Bi2LaBa3O9 in No. 164 / DFT-r2SCAN / ρλ figure of merit along the worst transport axis: 132 ×10⁻¹⁶ Ω m²
Ir3Rh12Ni in No. 123 / DFT-r2SCAN / ρλ figure of merit along the worst transport axis: 6.97 ×10⁻¹⁶ Ω m² / transport spin polarization: -21 %
RhNiMg2P2 in No. 72 / DFT-r2SCAN / ρλ figure of merit along the worst transport axis: 29.0 ×10⁻¹⁶ Ω m²
Pd4Sb in No. 65 / DFT-r2SCAN / ρλ figure of merit along the worst transport axis: 13.1 ×10⁻¹⁶ Ω m²
Pd2MgY6 in No. 71 / DFT-r2SCAN / ρλ figure of merit along the worst transport axis: 48.5 ×10⁻¹⁶ Ω m² / transport spin polarization: -6 %
AuPd5Sc6 in No. 65 / DFT-r2SCAN / ρλ figure of merit along the worst transport axis: 8.98 ×10⁻¹⁶ Ω m²
Pt2Rh3V3 in No. 47 / DFT-r2SCAN / ρλ figure of merit along the worst transport axis: 19.1 ×10⁻¹⁶ Ω m²
La5Pd5Pt2 in C2/m / DFT-r2SCAN / ρλ figure of merit along the worst transport axis: 27.2 ×10⁻¹⁶ Ω m²
Mg3Rh2Pd in P4/mmm / DFT-r2SCAN / ρλ figure of merit along the worst transport axis: 14.4 ×10⁻¹⁶ Ω m²
Sn3PtPd2La3 in No. 189 / DFT-r2SCAN / ρλ figure of merit along the worst transport axis: 93.0 ×10⁻¹⁶ Ω m²
InZr4PN2 in No. 187 / DFT-r2SCAN / ρλ figure of merit along the worst transport axis: 28.7 ×10⁻¹⁶ Ω m²
Sc4V2Ge3C3 in C2/c / DFT-r2SCAN / ρλ figure of merit along the worst transport axis: 54.2 ×10⁻¹⁶ Ω m²
Al2Ag3Y in No. 65 / DFT-r2SCAN / ρλ figure of merit along the worst transport axis: 14.7 ×10⁻¹⁶ Ω m²
SnAu in No. 139 / DFT-r2SCAN / ρλ figure of merit along the worst transport axis: 9.56 ×10⁻¹⁶ Ω m²
Ag3Au5 in Pmm2 / DFT-r2SCAN / ρλ figure of merit along the worst transport axis: 11.5 ×10⁻¹⁶ Ω m²
Zr5Sb3O in No. 193 / DFT-r2SCAN / ρλ figure of merit along the worst transport axis: 50.6 ×10⁻¹⁶ Ω m²